cubic Sr4ScTi3O12 (Im-3m, #229) was studied in r²SCAN, where its unit cell dimension a equals 7.926 angstrom.